Computed values

Ba2Ag2Ga3 (C2/m, #12) / r2SCAN / mean net atomic charge of Ba from Bader analysis: 1.15 e / mean net atomic charge of Ag from Bader analysis: -0.56 e / mean net atomic charge of Ga from Bader analysis: -0.39 e
Sc2TaPt9 (P4/mmm) / r2SCAN / volume per atom: 15.7 A^3/atom
PtSi/InGaAs2(001) contact / r2SCAN with HSE06 band edges (remark: this method failed a lab check: a barrier's change between two contacts on one III–V crystal; this method failed a lab check: a barrier's change between two nitrides or other such compounds on Si or Ge) / n-SBH: 0.0468 eV / p-SBH: 0.472 eV
MgMnRh4Ga2(101) surface (P4/mmm, #123), top layer half a layer of Rh, then 2 Ga / r2SCAN / electron work function: 4.64 eV